DFT results

At the DFT-PBEsol level, the InGa$_2$AlO$_6$ (110) surface (C2/c) shows a surface energy per unit area of 1.03 J m-2.
At the DFT-r2SCAN level, the D0a TiCu$_3$ (100) surface (TiCu$_3$ termination above TiCu$_3$) shows a surface energy per unit area of 1.94 J m-2.
According to DFT-r2SCAN, the (11-20) surface of Ni2Ga2Ge (P-3m1) (no spin) has a surface energy per unit area of 1.01 J m-2.
According to DFT-r2SCAN, the ZnHfO$_3$ (10-14) surface (R-3c) has a surface energy per unit area of 1.38 J m-2.
At the r2SCAN+rVV10 level, the BaCdInBi$_2$ (0001) surface (P6$_3$/mmc) shows a surface energy per unit area of 0.52 J m-2.
At the DFT-r2SCAN level, the (110) surface of Cu3Ag4 (I4/mmm) shows a surface energy per unit area of 1.18 J m-2.
According to DFT-r2SCAN, the (20-25) surface of Ca2Rh3Sb (R-3m) has a surface energy per unit area of 1.32 J m-2.
At the DFT-r2SCAN level, the RhPdAs (100) surface (P4/nmm) (5.8 Å thick film) shows a surface energy per unit area of 1.39 J m-2.